Within DFT-r2SCAN, α-molybdenum disilicide in I4/mmm is found to have a theoretical density of 6.30 g/cm3, a ΔE vs. competing phases of -149 meV/atom, an atomization energy per atom of 5.46 eV per atom and a N(E_F) of 0.07 per eV per atom. Experiment gives it a density of 6.31 g/cm³ (C11_b).

Within DFT-r2SCAN, orthorhombic Ba2 F1 P1 in Pnma is found to have a theoretical density of 4.00 g/cm3, a ΔE vs. competing phases of 38 meV/atom and an atomization energy per atom of 4.39 eV per atom.

SrAuAl4Ge2 in P4/mmm was studied in DFT-r2SCAN, where its theoretical density equals 5.33 g/cm3, its ΔE vs. competing phases equals 52 meV/atom, its atomization energy per atom equals 3.86 eV per atom and its N(E_F) equals 0.18 per eV per atom.

Within DFT-r2SCAN, cubic C3 Ca2 in I4̄3d is found to have a theoretical density of 2.55 g/cm3, a ΔE vs. competing phases of 146 meV/atom, an atomization energy per atom of 5.54 eV per atom and a N(E_F) of 0.28 per eV per atom.

1T-iron(II) iodide was studied in r²SCAN+rVV10, where its theoretical density equals 5.39 g/cm3, its ΔE vs. competing phases equals 43 meV/atom and its atomization energy per atom equals 2.89 eV per atom. Experiment gives it a density of 5.3 g/cm³ (hexagonal, 298 K) and a cohesive energy of 2.47 eV per atom (heats of formation).

amorphous Sn39Al31Ga30 oxide was studied in r²SCAN+rVV10 (remark: a learned potential made the glass), where its density (d) equals 5.352 g/cm3, its elastic modulus equals 136.383 GPa, its mean cationic coordination number ⟨CN⟩ equals 5.152, its mean bond length equals 1.952 Å and its formation energy per atom equals -2.232 eV per atom.

AgAuTlBiCl6 in R3 was studied in DFT-PBEsol, where its theoretical density equals 5.532 g/cm3, its mean nearest-neighbour distance equals 2.587 Å, its a-axis lattice constant equals 7.166 Å, its mean Ag–neighbor distance (6 nearest neighbors) equals 2.706 Å and its mean Au–neighbor distance (6 nearest neighbors) equals 2.954 Å.

cubic Fe13 Ge3 in Pm3̄m was studied in DFT-r2SCAN, where its theoretical density equals 8.14 g/cm3.

Within DFT-r2SCAN, rhombohedral Cl6 Cs1 In1 Na2 in R3 is found to have a theoretical density of 2.930 g/cm3, a mean nearest-neighbour distance of 2.671 Å, an a-axis lattice constant of 7.117 Å, a lattice constant c of 19.62 Å and an average distance from the In site to its 6 nearest neighbors of 2.551 Å.

Within DFT-r2SCAN, tetragonal As1 Cu1 Ge1 Hf1 in P4/nmm is found to have a theoretical density of 9.89 g/cm3, a ΔE vs. competing phases of 19 meV/atom, an atomization energy per atom of 4.81 eV per atom and a N(E_F) of 0.13 per eV per atom.

trigonal Bi2 Pb2 Po2 S3 in P3̄m1 was studied in r²SCAN+rVV10, where its theoretical density equals 8.27 g/cm3, its ΔE vs. competing phases equals 3 meV/atom and its atomization energy per atom equals 3.25 eV per atom.

amorphous 57.3In₂O₃·24.5Ga₂O₃·18.2ZnO was studied in r²SCAN+rVV10 (remark: a learned potential made the glass), where its mass per unit volume equals 6.42 g/cm3.